DFT results

At the r2SCAN+rVV10 level, the C₁₀H₈N₆Se₂Zn(001) surface in #64 (terminated by Se over C, N (out of C₂N₃) and Zn and, on the other side, terminated by Se over 2 H, C₂N₂ (out of C₂N₃), C, C₄H₄, C₂N₃, 2 H and Zn) shows an average surface energy of the two slab faces of 0.27 J m-2, an occupied surface-state level above the bulk VBM of 0.99 eV and a mean direction-averaged surface stress (tensile positive) of -0.1 N/m.

According to r2SCAN+U, scaled to measurement, Ca6GeO8 in Fm-3m has a Mn²⁺ emission energy (r2SCAN+U) of 1.94 eV.

According to r2SCAN+rVV10, PtSeBr in C2/m has an average volume per atom of 25.1 Å^3/atom.

According to HSEsol, ZnSc2S4 in Fd-3m has a theoretical energy band gap of 1.43 eV. As measured, ZnSc2S4 (Fd-3m) has an optical gap of 2.1 eV (spinel, optical absorption).

According to DFT (r2SCAN), EuAs₂O₆ in #162 has a mean Bader basin volume V_Bader of Eu of 18.5 Å^3, a mean Bader basin volume V_Bader of As of 6.1 Å^3 and a mean Bader basin volume V_Bader of O of 13.5 Å^3.

At the r2SCAN+rVV10 with HSE06 band edges level, zirconium replacing yttrium in CsYCdSe₃ in #63 shows an emission linewidth at 300 K for hole capture by the 0 charge state of 0.35 eV.

At the DFT (r2SCAN) level, Sn3Si3C8 in R3m (at 6 GPa) shows a ΔV/V of -3.153 %.

According to DFT (r2SCAN), K₃Tb₂ErO₆ in #12 has a density of states effective mass for electrons of 1.5 mₑ, a NC (300 K) of 4.5e+19 per cm³ and an energy of the next conduction band above the lowest one of 0.75 eV.

At the DFT (r2SCAN) level, Y₃Ni₂B₂N₃ in #139 shows a real part ε1 of the complex permittivity for 633 nm light of 4.9 and an imaginary part of the dielectric function at 633 nm of 5.6.

According to r2SCAN+rVV10 with HSE06 band edges, the rhombohedral CuRhO₂ (01-12)/tetragonal Ba₃TiS₅ (001) interface has a valence band step from Ba₃TiS₅ to CuRhO₂ of -0.680 eV and a conduction band step from Ba₃TiS₅ to CuRhO₂ of -0.592 eV.

At the DFT (r2SCAN) level, Sc₃Pd₄Al in #139 shows a wavelength at the reflectance minimum of 450 nm and a reflectivity at the bottom of the spectral dip of 28 %.

According to DFT (r2SCAN), Y₄GeTe₃ in #65 has a net magnetic moment μ of 0.00 μB/atom.

According to DFT (r2SCAN), MgPH in #5 has an electron effective mass m* of 0.52 mₑ.

According to DFT (r2SCAN), Hf2FeCu in Fm-3m has an average volume per atom of 16.2 Å^3/atom.

At the r2SCAN+rVV10 with HSE06 band edges level, orthorhombic Pd₂B (101) on an orthorhombic InGaN₂ (010) [wurtzite (10-10)] substrate (remark: this method failed a lab check: a barrier's change between two metals on one substrate) shows an n-type Schottky barrier of 0.111 eV and a p-type Schottky barrier of 1.48 eV.

At the r2SCAN+rVV10 level, La₃AsS₆ in #36 shows an average volume per atom of 27.0 Å^3/atom.